r²SCAN run on SrNi4Au8 (I4/mmm) finished: partial DOS of Sr 4d states at EF per eV and Sr atom = 0.20, partial DOS of Ni 3d states at EF per eV and Ni atom = 1.08, partial DOS of Au 5d states at EF per eV and Au atom = 0.10
r²SCAN run on Mg5Zn2In (I4/mcm) finished: number of 3d electrons per zinc atom in filled states = 10, zinc 3d band centre (filled states only, Fermi level at zero) = -7.70 eV, number of 5s electrons per indium atom in filled states = 1.7, indium 5s band centre (filled states only, Fermi level at zero) = -5.90 eV, number of 5p electrons per indium atom in filled states = 3.8, indium 5p band centre (filled states only, Fermi level at zero) = -2.50 eV
r²SCAN run on Dy11Ni4In9 (Cmmm) finished: volume per atom = 23.3 A^3/atom
r²SCAN run on SrMgSn (P63/mmc) finished: minimum Mg–Sn interatomic distance = 2.85 Å, minimum Sr–Mg interatomic distance = 3.58 Å
PBEsol+DMFT at 600 K with a fixed double counting, paramagnetic run on NiScGa2S5 (P3m1), double counting: fixed, bands: pbesol, kelvin: 600 finished: DMFT gap in the paramagnetic phase = 0.0 eV, mass renormalisation factor within DMFT = 3.05, DMFT Sommerfeld coefficient Cel/T per formula unit = 18.0 mJ/(mol K²), largest long-lived local moment along one axis in paramagnetic DMFT = 0.56 μ_B, highest DMFT-calculated instantaneous local moment along the quantization axis = 1.05 μ_B
r²SCAN+rVV10 run on Sn4GeSe5 (I4), Sn-119 Moessbauer spectrometry finished: δ(Sn) relative to CaSnO3 or SnO2 = 3.65 mm/s, nuclear quadrupole splitting of Sn = 0.12 mm/s, Sn-site Vzz = -1.46 ×10²¹ V/m², tin electric field gradient (EFG) asymmetry parameter = 0.23
r²SCAN+rVV10 run on cubic Pd3Sn(100) on a cotunnite-type BaH2(100) substrate (remark: this method failed a lab check: work of separation) finished: ideal work of separation = 2.09 J/m2
r²SCAN run on Ru4NiPt3Al8 (I4/mmm) finished: volume per atom = 13.3 A^3/atom
r²SCAN run on LiNbRhIn (F-43m) finished: stiffness coefficient c11 = 212 GPa, stiffness coefficient c12 = 118 GPa, stiffness coefficient c44 = 91.3 GPa
r²SCAN run on SrCa(CO3)2 (C2/c) finished: mean Bader effective charge QB of Sr = 1.70 e, mean Bader effective charge QB of Ca = 1.67 e, mean Bader effective charge QB of C = 2.36 e, mean Bader effective charge QB of O = -1.35 e
r²SCAN run on HfMn2Pd9 (P4/mmm) finished: stiffness coefficient c11 = 225 GPa, stiffness coefficient c12 = 138 GPa, stiffness coefficient c13 = 144 GPa, stiffness coefficient c33 = 218 GPa, stiffness coefficient c44 = 95.5 GPa, stiffness coefficient c66 = 92.0 GPa
r²SCAN run on Nb3Ga2 (P4/mbm), (100) surface, ending in half a plane of Nb over Ga finished: mean of the two principal surface stresses (tension positive) = 1.4 N/m